Computed values

Within PBEsol + spin-orbit coupling, Li5Tl2 (R-3m) is found to have a resistivity at 300 K with current parallel to a of 21 uOhm cm and an electrical resistivity along the c axis at 300 K of 28 uOhm cm.
tetragonal Y-Sc-In compound YScIn₆ (P4/mmm) was studied in r²SCAN, where its resistivity at 300 K with current parallel to a equals 15 uOhm cm and its electrical resistivity along the c axis at 300 K equals 16 uOhm cm.
hexagonal Dy-Cu-Pb compound DyCuPb (P6₃mc) was studied in r²SCAN, where its resistivity at 300 K with current parallel to a equals 21 uOhm cm and its electrical resistivity along the c axis at 300 K equals 62 uOhm cm.
Within r²SCAN, rhombohedral Y₄Rh₉Ge₅ (yttrium rhodium germanide) (R-3m) is found to have a resistivity at 300 K with current parallel to a of 110 uOhm cm and an electrical resistivity along the c axis at 300 K of 23 uOhm cm.
Sc4PdPt2Zn (R-3m) was studied in r²SCAN, where its resistivity at 300 K with current parallel to a equals 26 uOhm cm and its electrical resistivity along the c axis at 300 K equals 31 uOhm cm.
Within r²SCAN, Cu2Sb (P4/nmm) is found to have a resistivity at 300 K with current parallel to a of 8.8 uOhm cm and an electrical resistivity along the c axis at 300 K of 11 uOhm cm.
Within r²SCAN, orthorhombic Y-Pd-Cu compound Y₄Pd₃Cu (Pmm2) is found to have a resistivity at 300 K with current parallel to a of 21 uOhm cm, a b-axis resistivity at 300 K of 15 uOhm cm and an electrical resistivity along the c axis at 300 K of 40 uOhm cm.
trigonal EuZn₂As₂ (europium zinc arsenide) (P-3m1) was studied in PBEsol, where its resistivity at 300 K with current parallel to a equals 27 uOhm cm and its electrical resistivity along the c axis at 300 K equals 100 uOhm cm.
Within PBEsol, tetragonal Fe-Ni-Pt compound FeNiPt₂ (P4/mmm) is found to have a resistivity at 300 K with current parallel to a of 4.1 uOhm cm and an electrical resistivity along the c axis at 300 K of 4.4 uOhm cm.
Within PBEsol + spin-orbit coupling, MoPt2 (Immm) is found to have a resistivity at 300 K with current parallel to a of 10 uOhm cm, a b-axis resistivity at 300 K of 20 uOhm cm and an electrical resistivity along the c axis at 300 K of 32 uOhm cm.